Computed values

Q: What does DFT-r2SCAN give for monoclinic Ag3NaSe2 [C2/m, monoclinic]?
A: The magnetic moment is 0.00 μB/atom.

As measured, Ag (Fm-3m) has a resistivity of 1.59 μΩ cm (DC).
Task: estimate the DFT-PBEsol result for Ag.
Answer: resistivity at 300 K 1.6 μΩ cm

Q: What does HSE06@PBE give for a sheet of SnSb2Se2Te2 (two layers, parallel, Te over Sn) (remark: doubtful: the gap is so narrow that the bands may be crossed or inverted)?
A: The theoretical smallest direct gap is 0.191 eV.

Task: estimate the DFT-r2SCAN result for epsilon-V4Ag2O11.
Answer: theoretical least direct gap 1.00 eV